Calculations on La2OTeS [Ima2] with PBEsol yield a cell volume V (20 atoms) of 491.2 Å³.

Calculations on Rb3SiPo3 [C2/m] with r2SCAN+rVV10 yield a cell volume V of 1190 Å³, a number of atoms in the cell of 28 and a volume per atom of 42.51 Å³.

Calculations on Pd7PbP2 [I4/mmm, No. 139] with PET-OMat-S (machine-learned potential) yield a cell volume V of 325.4 Å³, a number of atoms in the cell of 20 and a volume per atom of 16.27 Å³.

Calculations on Ba2BiInSe5 [Cmc21, No. 36] with rev-vdW-DF2 yield a cell volume V (36 atoms) of 1095 Å³.

Calculations on PbB2HfS6 [R-3, No. 148] with LDA yield a cell volume V (hexagonal axes) of 622.3 Å³, a number of formula units Z of 3 and a volume per atom of 20.74 Å³.

Calculations on RbK4AgSb2 [R-3m, No. 166] with PBEsol yield a cell volume V (hexagonal axes, 24 atoms) of 886.5 Å³.

Calculations on PdPtCl6 [R-3, No. 148] with PET-MAD-S 1.6 (machine-learned potential) yield a cell volume V (hexagonal axes) of 511.3 Å³, a number of formula units Z of 3 and a volume per atom of 21.30 Å³.

Calculations on S [I4/mmm, No. 139] with optB88-vdW yield a cell volume V (4 atoms) of 88.26 Å³.

With PBEsol, we obtain for Ga4NPAs2 [P-4m2, No. 115] a cell volume V (Z = 1) of 149.9 Å³.

With r2SCAN+rVV10, we obtain for C17H13N3O6 [P-1, No. 2] a cell volume V (Z = 2) of 755.8 Å³.

With PET-OMat-S (machine-learned potential), we obtain for MnS [Fm-3m, No. 225] (remark: not the ground state) a cell volume V (Z = 4) of 123.1 Å³.

Calculations on La2Pd2Sn [P4/mbm, No. 127] with PET-MAD-S 1.6 (machine-learned potential) yield a cell volume V of 249.3 Å³, a number of formula units Z of 2 and a volume per atom of 24.93 Å³.

Calculations on Y3Pa2Ir2 [C2, No. 5] with r2SCAN yield a cell volume V (Z = 4) of 728.6 Å³ and a volume per atom of 26.02 Å³.

Calculations on In2Ga4P3Sb3 [P3m1, No. 156] with rVV10 yield a cell volume V (Z = 1) of 331.8 Å³ and a volume per atom of 27.65 Å³.

With PBEsol, we obtain for Mg4CdHgBe2Se8 [Pm, No. 6] a cell volume V (16 atoms) of 389.2 Å³ and a volume per atom of 24.33 Å³.

Calculations on Al4AsBi3 [Pmm2, No. 25] with HSE06 yield a cell volume V (Z = 1) of 235.8 Å³ and a volume per atom of 29.47 Å³.

With PBEsol, we obtain for Ni3RhPt4 [I4/mmm] a cell volume V of 212.1 Å³ and a number of formula units Z of 2.

With PET-OMat-S (machine-learned potential), we obtain for LiPb [Fd-3m, No. 227] a cell volume V of 411.3 Å³ and a number of atoms in the cell of 16.

With r2SCAN, we obtain for NbMoCo6 [P-6m2, No. 187] a cell volume V of 92.16 Å³ and a number of atoms in the cell of 8.

With PBEsol, we obtain for InGa2Al2N5 [I-4m2, No. 119] a cell volume V of 234.8 Å³ and a number of formula units Z of 2.

Calculations on SrTa2O6 [Pnma] with PBE yield a cell volume V (36 atoms) of 487.1 Å³.

With r2SCAN, we obtain for V3WRh8 [C2/m, No. 12] a cell volume V (24 atoms) of 330.8 Å³.

Calculations on wolframite-type ScTaO4 with r2SCAN yield a cell volume V of 139.8 Å³ and a number of atoms in the cell of 12.

With r2SCAN, we obtain for Sr3Pd4Ge2 [C2/m, No. 12] a cell volume V of 426.2 Å³ and a number of formula units Z of 2.

With LDA, we obtain for hcp Y [P63/mmc] a cell volume V (2 atoms) of 59.80 Å³.

Calculations on AuCu4In [F-43m, No. 216] with LDA yield a cell volume V of 318.4 Å³ and a number of atoms in the cell of 24.

Calculations on Y4OsCl4 [C2/c] with r2SCAN+rVV10 yield a cell volume V (Z = 4) of 932.4 Å³ and a volume per atom of 25.90 Å³.

With PBEsol, we obtain for CoFe [P-6m2, No. 187] a cell volume V (2 atoms) of 19.64 Å³ and a volume per atom of 9.819 Å³.

With r2SCAN, we obtain for Heusler VCo2Ga a cell volume V (Z = 4) of 187.0 Å³.

Calculations on Au2HgSnS3Te [Cm] with r2SCAN yield a cell volume V (Z = 2) of 433.1 Å³.

With MEAM (force field), we obtain for Co3Mn [Pm-3m, No. 221] a cell volume V of 44.66 Å³ and a number of formula units Z of 1.

With PBEsol+D3, we obtain for Cs3RbAu4 [Pm-3m, No. 221] a cell volume V of 306.2 Å³, a number of formula units Z of 1 and a volume per atom of 38.27 Å³.